crystal; space group; case; functional; remark; result
melt-quenched amorphous SiN (atomic ratio Si:N = 42.9:57.1); -; Nb_Si, arithmetic mean over sites; hybrid DFT (HSE06); "this method failed its lab check in oxides; a learned potential made the glass"; "transition level above valence band (+1/0) 1.94 eV; transition level below conduction band (+1/0) 2.27 eV; transition level above valence band (0/-1) 2.62 eV; transition level below conduction band (0/-1) 1.59 eV; transition level above valence band (+1/-1) 2.28 eV; transition level below conduction band (+1/-1) 1.93 eV"
Ti3Nb3Ir2; Pmm2; -; PET-OMat-S (machine-learned potential); -; bulk modulus 192 GPa
Ta2Ni; Fmmm; -; DFT (r2SCAN); -; "field gradient Vzz (Ta) 5.80 ×10²¹ V/m²; field gradient's asymmetry (Ta) 0.81; quadrupole coupling size (Ta) 444 MHz; highest NQR line (Ta) 88.5 MHz; field gradient Vzz (Ni) -3.17 ×10²¹ V/m²; field gradient's asymmetry (Ni) 0.33"
Ba2LaNbO6; C2/m; -; DFT (r2SCAN); -; "energy above hull 0.0 meV/atom; cohesive energy 6.44 eV/atom; density 6.18 g/cm³"